r²SCAN gives LiHSe (Ama2) a unit cell volume of 220.2 Å³, a number of atoms in the cell of 12 and a volume per atom of 18.35 Å³. HSE06+D3 predicts that BiSeBr (P2_1/m) has a unit cell volume (Z = 2) of 196.2 Å³. PET-OMat-S (machine-learned potential) predicts that MnSb2O6 (P42/mnm) (remark: not the ground state) has a unit cell volume (18 atoms) of 219.3 Å³. GGA-PBEsol gives Li3In2 (R-3m) a unit cell volume (hexagonal axes, Z = 3) of 275.7 Å³. GAM predicts that WMo (P2_1/m) has a unit cell volume of 63.33 Å³ and a number of formula units Z of 2. AM05 predicts that SrAuZn2Sn (I4mm) has a unit cell volume (10 atoms) of 222.3 Å³ and a volume per atom of 22.23 Å³. r²SCAN gives KPbF3 (R3c) a unit cell volume (hexagonal axes, Z = 6) of 576.0 Å³ and a volume per atom of 19.20 Å³. rVV10 gives In2SeS (P63mc) a unit cell volume of 464.1 Å³ and a number of formula units Z of 4.